Simulation summary

Mg(Cu) in Tb₃CuSnS₇ [P6₃] (at the chemical potential limit most favorable to the defect) was studied in r2SCAN with HSE06 band edges (remark: further charges may be stable), where its formation energy at the VBM for charge state +1 equals -0.24 eV and its formation energy at the VBM for charge state -1 equals 3.94 eV. Interstitial As in ferroelectric LiTaO3 [R3c] (in the growth that favours it most) was studied in r2SCAN with HSE06 band edges, where its formation energy at the VBM for charge state +5 equals -11.90 eV, its formation energy at the VBM for charge state +4 equals -8.97 eV, its formation energy at the VBM for charge state +3 equals -6.66 eV, its formation energy at the VBM for charge state +2 equals -2.23 eV, its formation energy at the VBM for charge state 0 equals 6.63 eV and its formation energy at the VBM for charge state -1 equals 10.46 eV. Within r2SCAN with HSE06 band edges, Vac(Mg) in SrMg₃SiN₄ [I4₁/a] (Wyckoff position 16f (0.02, 0.41, 0.56), at the chemical potential limit most favorable to the defect) is found to have a formation energy at the VBM for charge state +4 of 1.44 eV, a formation energy at the VBM for charge state +3 of 2.07 eV, a formation energy at the VBM for charge state +2 of 2.76 eV, a formation energy at the VBM for charge state -1 of 5.11 eV and a formation energy at the VBM for charge state -2 of 6.34 eV. Nb(V) in Cu₆NbVTe₈ [P4̄2m] (at the chemical potential limit most favorable to the defect) was studied in r2SCAN+rVV10 with HSE06 band edges, where its formation energy at the VBM for charge state 0 equals 0.01 eV. B(Sn) in BaGaSnH [P3m1] (in equilibrium with the competing phases the host would decompose into) was studied in r2SCAN with HSE06 band edges, where its formation energy at the VBM for charge state +1 equals 3.19 eV, its formation energy at the VBM for charge state 0 equals 2.60 eV and its formation energy at the VBM for charge state -1 equals 2.83 eV. Within r2SCAN with HSE06 band edges, Vac(Ga) in Ti₂Ni₂GaSb [I4̄2d] (at the chemical potential limit most favorable to the defect) (remark: further charges may be stable) is found to have a formation energy at the VBM for charge state +3 of 2.50 eV, a formation energy at the VBM for charge state +2 of 2.69 eV, a formation energy at the VBM for charge state +1 of 2.99 eV, a formation energy at the VBM for charge state 0 of 3.40 eV and a formation energy at the VBM for charge state -1 of 4.12 eV. Within r2SCAN with HSE06 band edges, C on As's site in FeAs2 [Pnnm] (in the growth that favours it most) (remark: further charges may be stable) is found to have a formation energy at the VBM for charge state +2 of 2.27 eV, a formation energy at the VBM for charge state +1 of 2.76 eV, a formation energy at the VBM for charge state 0 of 3.38 eV and a formation energy at the VBM for charge state -1 of 4.65 eV. Within r2SCAN with HSE06 band edges, Pd(Na) in Na₂PdO₂ [Immm] (at the chemical potential limit most favorable to the defect) is found to have a formation energy at the VBM for charge state 0 of 1.10 eV and a formation energy at the VBM for charge state -1 of 2.87 eV. Pr(Sr) in Ruddlesden-Popper distrontium titanate (at the chemical potential limit most favorable to the defect) was studied in r2SCAN with HSE06 band edges (remark: Its formation energy is below zero at every Fermi level, so either the crystal takes up this defect in bulk, or a competing phase that would limit it isn't listed), where its formation energy at the VBM for charge state +1 equals -4.06 eV and its formation energy at the VBM for charge state 0 equals -0.55 eV. Vac(H) in C₂H₉BKN [P2₁/c] (Wyckoff position 4e at (0.1, 0.54, 0.23), chemical potentials fixed by the host's decomposition products) was studied in r2SCAN+rVV10 with HSE06 band edges (remark: further charges may be stable), where its formation energy at the VBM for charge state +1 equals -0.98 eV, its formation energy at the VBM for charge state 0 equals 1.45 eV and its formation energy at the VBM for charge state -1 equals 5.91 eV. S on Sb's site in CdAl4Sb4S [R3m] (site 3a at 0 0 0.95, in the growth that favours it most) was studied in r2SCAN+rVV10 with HSE06 band edges (remark: further charges may be stable), where its formation energy at the VBM for charge state +1 equals 0.34 eV, its formation energy at the VBM for charge state -1 equals 3.11 eV and its formation energy at the VBM for charge state -2 equals 5.20 eV. Al(Si) in orthorhombic dicalcium silicide (at the chemical potential limit most favorable to the defect) was studied in r2SCAN with HSE06 band edges, where its formation energy at the VBM for charge state 0 equals 0.63 eV and its formation energy at the VBM for charge state -1 equals 0.90 eV. Within r2SCAN+rVV10 with HSE06 band edges, Vac(Se) in Ba₂AlSbSe₅ [Cmc2₁] (4a site (0, 0.29, 0.01), most favorable growth conditions for the defect) (remark: further charges may be stable) is found to have a formation energy at the VBM for charge state +2 of -0.21 eV, a formation energy at the VBM for charge state +1 of 0.88 eV and a formation energy at the VBM for charge state 0 of 1.81 eV. Vac(S) in Nd₁₀S₁₉ [P4₂/n] (8g position, fractional coordinates 0.08, 0.61, 0.75, growth environment where the defect forms most readily) was studied in r2SCAN with HSE06 band edges (remark: further charges may be stable), where its formation energy at the VBM for charge state 0 equals 0.74 eV. Within r2SCAN with HSE06 band edges, Vac(O) in Sr₂P₆O₁₇ [P2₁] (2a site (0.46, 0.52, 0.56), most favorable growth conditions for the defect) (remark: further charges may be stable) is found to have a formation energy at the VBM for charge state +2 of -4.10 eV, a formation energy at the VBM for charge state +1 of -0.84 eV and a formation energy at the VBM for charge state 0 of 1.11 eV. Sn(Ag) in Ag₂SnTeSe₂ [Cmc2₁] (at the chemical potential limit most favorable to the defect) was studied in r2SCAN+rVV10 with HSE06 band edges (remark: further charges may be stable), where its formation energy at the VBM for charge state +3 equals 0.62 eV, its formation energy at the VBM for charge state +2 equals 0.49 eV, its formation energy at the VBM for charge state +1 equals 0.14 eV and its formation energy at the VBM for charge state 0 equals 0.88 eV. Li(Cd) in CdInAsS [R3m] (at the chemical potential limit most favorable to the defect) was studied in r2SCAN+rVV10 with HSE06 band edges, where its formation energy at the VBM for charge state 0 equals 1.03 eV and its formation energy at the VBM for charge state -1 equals 1.06 eV. Within r2SCAN with HSE06 band edges, N(O) in K₂Ge(IO₃)₆ [R3̄] (at (0.08, 0.16, 0.1), Wyckoff 18f, μi from equilibrium with the crystal's decomposition phases) is found to have a formation energy at the VBM for charge state +3 of 1.16 eV, a formation energy at the VBM for charge state +2 of 2.32 eV, a formation energy at the VBM for charge state 0 of 5.77 eV and a formation energy at the VBM for charge state -1 of 7.60 eV. S(Se) in γ-indium(II) selenide [R3m] (3a site (0, 0, 0.28), most favorable growth conditions for the defect) was studied in r2SCAN+rVV10 with HSE06 band edges, where its formation energy at the VBM for charge state 0 equals 0.08 eV. Within r2SCAN with HSE06 band edges, Be on Mg's site in MgBeO2 [Pna21] (in the growth that favours it most) is found to have a formation energy at the VBM for charge state +1 of -0.79 eV and a formation energy at the VBM for charge state 0 of 0.29 eV. Within r2SCAN+rVV10 with HSE06 band edges, Al on Zn's site in CdZn3Te4 [P-43m] (in the growth that favours it most) is found to have a formation energy at the VBM for charge state +1 of -0.86 eV, a formation energy at the VBM for charge state 0 of 1.16 eV and a formation energy at the VBM for charge state -1 of 3.58 eV. Within r2SCAN with HSE06 band edges, B(N) in w-boron nitride [P6₃mc] (at the chemical potential limit most favorable to the defect) is found to have a formation energy at the VBM for charge state +2 of 3.73 eV, a formation energy at the VBM for charge state +1 of 4.10 eV, a formation energy at the VBM for charge state 0 of 5.55 eV, a formation energy at the VBM for charge state -1 of 7.89 eV and a formation energy at the VBM for charge state -2 of 11.82 eV. Within r2SCAN with HSE06 band edges, Si(Sb) in K₃Cd₂SbO₆ [C2/m] (at the chemical potential limit most favorable to the defect) (remark: further charges may be stable) is found to have a formation energy at the VBM for charge state 0 of 3.61 eV and a formation energy at the VBM for charge state -1 of 5.28 eV. Cl on O's site in BaSbO2Cl [Cmcm] (in the growth that favours it most) was studied in r2SCAN with HSE06 band edges, where its formation energy at the VBM for charge state 0 equals 3.37 eV and its formation energy at the VBM for charge state -1 equals 6.47 eV.